Task: estimate the r2SCAN+rVV10 with HSE06 band edges result for a fcc Co (110) contact to cubic CuI (110) (remark: this method failed a lab check: a barrier's change between two metals on one substrate).
Answer: electron barrier 1.19 eV and hole barrier 1.37 eV

Task: estimate the r2SCAN+rVV10 with HSE06 band edges result for monolayer ZrNCl on Bi(0001) (remark: this method failed a lab check: a barrier's change between two contacts, against spectra).
Answer: electron barrier 0.20 eV and hole barrier 2.681 eV

Task: estimate the r2SCAN+rVV10 with HSE06 band edges result for Ag (001) deposited on HfO<sub>2</sub> (110) (polar orthorhombic hafnia type).
Answer: electron barrier 2.81 eV

Q: What does r2SCAN+rVV10 with HSE06 band edges give for a monoclinic Ni<sub>3</sub>Sn<sub>4</sub> (001) contact to cubic CdTe (110) (remark: this method failed a lab check: a barrier's change between two metals on one substrate)?
A: The electron barrier is 0.39 eV and the hole barrier is 0.90 eV.

Task: estimate the r2SCAN+rVV10 with HSE06 band edges result for a face-centered cubic Pd (111) contact to hexagonal MoSe<sub>2</sub> (0001) (remark: this method failed a lab check: a barrier's change between two metals on one substrate).
Answer: electron barrier 0.79 eV and hole barrier 0.61 eV

Task: estimate the r2SCAN+rVV10 with HSE06 band edges result for 1L ZrS<sub>3</sub> on a VTe<sub>2</sub> electrode (remark: this method failed a lab check: a barrier's change between two contacts, against spectra).
Answer: electron barrier 0.324 eV and hole barrier 1.70 eV

Q: What does r2SCAN+rVV10 with HSE06 band edges give for a B2 TbZn (110) contact to CaFe2O4-type SrY<sub>2</sub>O<sub>4</sub> (001) (remark: this method failed a lab check: a barrier's change between two metals on one substrate; 4f levels left out)?
A: The electron barrier is 0.31 eV and the hole barrier is 4.99 eV.

Q: What does r2SCAN+rVV10 with HSE06 band edges give for a tetragonal CoPt (101) contact to zircon-type NbBO<sub>4</sub> (110) (remark: this method failed a lab check: a barrier's change between two metals on one substrate)?
A: The electron barrier is 0.79 eV and the hole barrier is 3.51 eV.

Task: estimate the r2SCAN+rVV10 with HSE06 band edges result for a hexagonal TaSi<sub>2</sub> (10-10) contact to tetragonal LaCuOS (102) (remark: this method failed a lab check: a barrier's change between two metals on one substrate).
Answer: electron barrier 1.86 eV and hole barrier 0.996 eV

Task: estimate the r2SCAN+rVV10 with HSE06 band edges result for Fm-3m Ir(111) on R-3c LaAlO3(0001), fit 3 (remark: this method failed a lab check: a barrier's change between two metals on one substrate).
Answer: electron barrier 1.70 eV and hole barrier 3.54 eV

Q: What does r2SCAN+rVV10 with HSE06 band edges give for P4/mmm FePd(001) on P63mc GaN(11-20) (remark: this method failed a lab check: a barrier's change between two metals on one substrate)?
A: The electron barrier is 0.84 eV and the hole barrier is 2.36 eV.

Task: estimate the r2SCAN+rVV10 with HSE06 band edges result for a body-centered cubic Ta (110) contact to tetragonal PbTiO<sub>3</sub> (100) (remark: this method failed a lab check: a barrier's change between two metals on one substrate).
Answer: electron barrier 0.198 eV and hole barrier 2.66 eV

Q: What does r2SCAN with HSE06 band edges give for Hf<sub>2</sub>Si on a Si (110) substrate (remark: this method failed its lab check)?
A: The electron barrier is 0.36 eV and the hole barrier is 0.76 eV.

Task: estimate the r2SCAN+rVV10 with HSE06 band edges result for a Cu3Au-type HfIr<sub>3</sub> (100) contact to tetragonal BaTe<sub>3</sub> (001) (remark: this method failed a lab check: a barrier's change between two metals on one substrate).
Answer: electron barrier 0.35 eV and hole barrier 1.03 eV

Task: estimate the r2SCAN with HSE06 band edges result for Ni on an InGaP<sub>2</sub> (110) substrate (remark: this method failed a lab check: a barrier's change between two contacts on one III–V crystal; this method failed a lab check: a barrier's change between two nitrides or other such compounds on Si or Ge).
Answer: electron barrier 0.97 eV and hole barrier 0.76 eV

Task: estimate the r2SCAN+rVV10 with HSE06 band edges result for a hexagonal Nb<sub>2</sub>AlC (0001) contact to cubic GeTe (111) (remark: this method failed a lab check: a barrier's change between two metals on one substrate).
Answer: electron barrier -0.0525 eV and hole barrier 0.334 eV

Q: What does r2SCAN with hybrid band edges give for Si<sub>0.9</sub>Al<sub>0.1</sub>O<sub>1.42</sub>N<sub>0.35</sub> on a 4H-SiC substrate (remark: a learned potential made the glass; this method failed a lab check: barrier for electrons)?
A: The electron barrier is 2.629 eV.

Q: What does r2SCAN+rVV10 with HSE06 band edges give for a cubic PdCu<sub>3</sub> (100) contact to trigonal ZrS<sub>2</sub> (0001) (remark: this method failed a lab check: a barrier's change between two metals on one substrate)?
A: The electron barrier is 0.23 eV and the hole barrier is 1.44 eV.

Task: estimate the r2SCAN+rVV10 with HSE06 band edges result for 1L SnO on a Pt<sub>3</sub>Sn (111) electrode (remark: this method failed a lab check: a barrier's change between two contacts, against spectra).
Answer: electron barrier 1.52 eV and hole barrier 2.469 eV

Q: What does r2SCAN+rVV10 with HSE06 band edges give for an orthorhombic ZrGe<sub>2</sub> (010) contact to orthorhombic Bi<sub>2</sub>TeO<sub>5</sub> (100) (remark: this method failed a lab check: a barrier's change between two metals on one substrate)?
A: The electron barrier is 0.24 eV and the hole barrier is 2.84 eV.

Task: estimate the r2SCAN+rVV10 with HSE06 band edges result for Pnma Co2Si(101) on I41/amd ScVO4(101) (remark: this method failed a lab check: a barrier's change between two metals on one substrate).
Answer: electron barrier 0.420 eV and hole barrier 3.72 eV

Task: estimate the r2SCAN with HSE06 band edges result for ScAu on an AlN (000-1) substrate (remark: this method failed its lab check).
Answer: electron barrier 1.82 eV and hole barrier 3.79 eV

Task: estimate the r2SCAN with HSE06 band edges result for Be on a GaSb (110) substrate (remark: this method failed a lab check: a barrier's change between two contacts on one III–V crystal; this method failed a lab check: a barrier's change between two nitrides or other such compounds on Si or Ge).
Answer: electron barrier 0.03 eV and hole barrier 0.51 eV

Q: What does r2SCAN with hybrid band edges give for amorphous Zr0.7Hf0.3O1.22N0.52 on 4H-SiC (remark: a learned potential made the glass; this method failed a lab check: barrier for electrons)?
A: The electron barrier is -0.319 eV.

Q: What does r2SCAN with HSE06 band edges give for Pd5B2 on 4H-SiC(000-1) (remark: this method failed its lab check)?
A: The electron barrier is 1.46 eV and the hole barrier is 1.68 eV.

Task: estimate the r2SCAN with HSE06 band edges result for ZrCr<sub>2</sub> on a Si (111) substrate (remark: this method failed its lab check).
Answer: electron barrier 0.34 eV and hole barrier 0.78 eV

Q: What does r2SCAN+rVV10 with HSE06 band edges give for 1L SnS<sub>2</sub> on a Ti (10-11) electrode (remark: the sheet didn't stay whole; this method failed a lab check: a barrier's change between two contacts, against spectra)?
A: The electron barrier is 0.516 eV and the hole barrier is 1.95 eV.

Task: estimate the r2SCAN+rVV10 with HSE06 band edges result for CuPd (110) deposited on monoclinic tungsten trioxide-structured WO<sub>3</sub> (−101).
Answer: electron barrier 0.08 eV

Q: What does r2SCAN with HSE06 band edges give for ErSi on a Si (110) substrate, with Sb segregation (remark: this method failed its lab check; 4f levels left out)?
A: The electron barrier is 0.46 eV and the hole barrier is 0.66 eV.

Q: What does r2SCAN with hybrid band edges give for Si<sub>0.9</sub>Al<sub>0.1</sub>O<sub>0.43</sub>N<sub>1.01</sub> on a 4H-SiC substrate (remark: a learned potential made the glass; this method failed a lab check: barrier for electrons)?
A: The electron barrier is 1.694 eV.

Q: What does r2SCAN+rVV10 with HSE06 band edges give for Pbcn V2C(010) on R-3m SrCN2(11-20) (remark: this method failed a lab check: a barrier's change between two metals on one substrate)?
A: The electron barrier is 1.71 eV and the hole barrier is 2.70 eV.

Task: estimate the r2SCAN with hybrid band edges result for Si<sub>0.6</sub>Mg<sub>0.4</sub>O<sub>1.6</sub> on a 4H-SiC substrate (remark: a learned potential made the glass; this method failed a lab check: barrier for electrons).
Answer: electron barrier 2.075 eV